Simulation summary

Crystal  Symmetry  System  Functional  Remark  Sommerfeld parameter γ [mJ/(mol K²)]
Mn1 Ta5  Cmmm  -  PBEsol+DMFT  -  16.308
Al2 Co1 Fe1  I4/mmm  -  PBEsol+DMFT  -  10.008
Co1 Fe2 Mn3  P2/m  -  PBEsol+DMFT  not the ground state  38.928
S1 Te1 Ti1  P-6m2  -  PBEsol+DMFT  -  4.578
ε-TiO  -  -2.4% biaxial strain in the (10-10) plane, other dimensions held  PBEsol+DMFT  -  0.504
C1 N3 Nb2 W2  Pm  -  PBEsol+DMFT  -  5.184
HfTa2NbC3  R3m  -  PBEsol+DMFT  -  14.021
TaPd  P4/mmm  -  PBEsol+DMFT  -  3.528
Al2 Ge1 Mn1  P6_3/mmc  -  PBEsol+DMFT  -  5.464
Au2 Nb1 V1  P4/mmm  +0.75% biaxial strain in the (110) plane  PBEsol+DMFT  -  17.020
B2 Mo2 Ta1  P4/mbm  -  PBEsol+DMFT  -  6.800
Ni2 Ta2 Y1  I4/mmm  -  PBEsol+DMFT  -  18.460
Rh2Ga2Ge  P-3m1  -  PBEsol+DMFT  -  6.125
Co1 Ni4 Si3 Y2  P-4m2  -2% uniaxial strain along [100]  PBEsol+DMFT  -  46.18
Cr6 Fe7  R-3m  -1% biaxial strain in the (0001) plane  PBEsol+DMFT  -  76.86
A15 V3As  Pm-3n  -  PBEsol+DMFT  -  4.844